{"compound": "molybdenum monoboride", "space_group": "No. 141", "system": "spin polarization neglected", "experiment": "MoB (α, I41/amd): density = 8.8 g/cm³", "method": "DFT (r2SCAN)", "mass per unit volume [g/cc]": 8.61, "E_coh [eV per atom]": 6.44, "total density of states (TDOS) at E_F [per eV per atom]": 0.31}
{"compound": "Cd2BaSb2", "space_group": "No. 164", "method": "r2SCAN+rVV10", "mass per unit volume [g/cc]": 6.26, "decomposition energy (negative if stable) [meV/atom]": -58, "E_coh [eV per atom]": 2.78}
{"compound": "BaZn5", "space_group": "Cmcm", "method": "DFT (r2SCAN)", "mass per unit volume [g/cc]": 6.54, "decomposition energy (negative if stable) [meV/atom]": -40, "E_coh [eV per atom]": 1.83, "total density of states (TDOS) at E_F [per eV per atom]": 0.37}
{"compound": "wurtzite beryllium monoxide", "space_group": "No. 186", "experiment": "density = 3 g/cm³ (fiber), cohesive energy = 6.12 eV per atom (heats of formation)", "method": "DFT (r2SCAN)", "mass per unit volume [g/cc]": 3.03, "decomposition energy (negative if stable) [meV/atom]": -2964, "E_coh [eV per atom]": 6.30}
{"compound": "U3K2O9", "space_group": "No. 99", "method": "r2SCAN+U", "mass per unit volume [g/cc]": 6.70}
{"compound": "GaNaS2", "space_group": "No. 122", "method": "DFT (PBEsol)", "mass per unit volume [g/cc]": 2.89}
{"compound": "thallium magnesium trichloride", "space_group": "No. 62", "method": "r2SCAN+rVV10", "mass per unit volume [g/cc]": 4.45, "decomposition energy (negative if stable) [meV/atom]": 22, "E_coh [eV per atom]": 3.45}
{"compound": "Dy3HgC", "space_group": "Pm-3m", "method": "r2SCAN+rVV10", "mass per unit volume [g/cc]": 10.14, "total density of states (TDOS) at E_F [per eV per atom]": 0.83}
{"compound": "MoTaN", "space_group": "No. 129", "method": "DFT (r2SCAN)", "mass per unit volume [g/cc]": 13.06, "E_coh [eV per atom]": 7.01, "total density of states (TDOS) at E_F [per eV per atom]": 0.23}
{"compound": "Mn2BeCs2Te4", "space_group": "No. 132", "method": "r2SCAN+rVV10", "mass per unit volume [g/cc]": 4.89, "decomposition energy (negative if stable) [meV/atom]": 32, "E_coh [eV per atom]": 3.35}
{"compound": "Na3Pt4Ge4", "space_group": "I-43m", "method": "DFT (r2SCAN)", "mass per unit volume [g/cc]": 8.51, "E_coh [eV per atom]": 4.31, "total density of states (TDOS) at E_F [per eV per atom]": 0.26}
{"compound": "Hg2Zn3C4N4Cl2", "space_group": "No. 8", "method": "r2SCAN+rVV10", "mass per unit volume [g/cc]": 3.26, "decomposition energy (negative if stable) [meV/atom]": 393, "E_coh [eV per atom]": 3.93}
{"compound": "Mg3O5H4", "space_group": "No. 164", "method": "vdW-DF-cx", "mass per unit volume [g/cc]": 2.59, "decomposition energy (negative if stable) [meV/atom]": 17}
{"compound": "BiPbPd6", "space_group": "No. 123", "method": "DFT (r2SCAN)", "mass per unit volume [g/cc]": 12.84, "decomposition energy (negative if stable) [meV/atom]": 9, "E_coh [eV per atom]": 3.98, "total density of states (TDOS) at E_F [per eV per atom]": 0.38}
{"compound": "SrK2Br4", "space_group": "No. 122", "method": "DFT (r2SCAN)", "mass per unit volume [g/cc]": 3.57, "decomposition energy (negative if stable) [meV/atom]": 19, "E_coh [eV per atom]": 3.42}
{"compound": "VTaN2", "space_group": "No. 174", "method": "DFT (r2SCAN)", "mass per unit volume [g/cc]": 10.32, "decomposition energy (negative if stable) [meV/atom]": 80, "E_coh [eV per atom]": 6.83, "total density of states (TDOS) at E_F [per eV per atom]": 0.13}